Calculated properties

VMg2CaF8 (Cmmm, orthorhombic), at 600 K / r2SCAN+U / κL along a in a single 100 nm grain: 4.1 W/m-K / b-axis lattice thermal conductivity of a single 100 nm grain: 3.3 W/m-K / phonon thermal conductivity in the c direction inside one 100 nm grain: 5.0 W/m-K
Ba4Mn3ZrO12 (R-3m), at 300 K / r2SCAN+U / κL along a in a single 100 nm grain: 3.6 W/m-K / b-axis lattice thermal conductivity of a single 100 nm grain: 3.6 W/m-K / phonon thermal conductivity in the c direction inside one 100 nm grain: 4.3 W/m-K
PtFe2Ba3O9 (P63mc, hexagonal), at 300 K / r2SCAN+U / κL along a in a single 100 nm grain: 2.1 W/m-K / b-axis lattice thermal conductivity of a single 100 nm grain: 2.1 W/m-K / phonon thermal conductivity in the c direction inside one 100 nm grain: 2.0 W/m-K
Ba3P4O13 (P-1), at 300 K / r²SCAN / b-axis lattice thermal conductivity of a single 100 nm grain: 0.79 W/m-K
Ag6BaO4 (Pnna, orthorhombic), at 300 K / r²SCAN / κL along a in a single 100 nm grain: 0.49 W/m-K / b-axis lattice thermal conductivity of a single 100 nm grain: 0.56 W/m-K / phonon thermal conductivity in the c direction inside one 100 nm grain: 0.60 W/m-K
ErCu3O2(SeO3)2Cl (Pmmn), at 300 K / r²SCAN / κL along a in a single 100 nm grain: 1.4 W/m-K / b-axis lattice thermal conductivity of a single 100 nm grain: 1.5 W/m-K / phonon thermal conductivity in the c direction inside one 100 nm grain: 0.95 W/m-K
CaZrAs2O8 (I-4m2, tetragonal), at 600 K / r²SCAN / κL along a in a single 100 nm grain: 3.1 W/m-K / b-axis lattice thermal conductivity of a single 100 nm grain: 3.1 W/m-K / phonon thermal conductivity in the c direction inside one 100 nm grain: 4.8 W/m-K
RhAsP (P21/c, monoclinic), at 300 K / r²SCAN / κL along a in a single 100 nm grain: 15 W/m-K / b-axis lattice thermal conductivity of a single 100 nm grain: 18 W/m-K / phonon thermal conductivity in the c direction inside one 100 nm grain: 16 W/m-K
ZrZnMgO4 (Imma, orthorhombic), at 600 K / r²SCAN / κL along a in a single 100 nm grain: 3.4 W/m-K / b-axis lattice thermal conductivity of a single 100 nm grain: 4.2 W/m-K / phonon thermal conductivity in the c direction inside one 100 nm grain: 2.9 W/m-K
La2SF4 (R-3m, rhombohedral), at 300 K / r²SCAN / κL along a in a single 100 nm grain: 2.7 W/m-K / b-axis lattice thermal conductivity of a single 100 nm grain: 2.7 W/m-K / phonon thermal conductivity in the c direction inside one 100 nm grain: 1.9 W/m-K
ZrLi2TeO6 (R3, rhombohedral), at 600 K / r²SCAN / κL along a in a single 100 nm grain: 3.1 W/m-K / b-axis lattice thermal conductivity of a single 100 nm grain: 3.1 W/m-K / phonon thermal conductivity in the c direction inside one 100 nm grain: 3.3 W/m-K
HoP5 (P21/m, monoclinic), at 600 K / r²SCAN / κL along a in a single 100 nm grain: 2.0 W/m-K / b-axis lattice thermal conductivity of a single 100 nm grain: 3.0 W/m-K / phonon thermal conductivity in the c direction inside one 100 nm grain: 2.4 W/m-K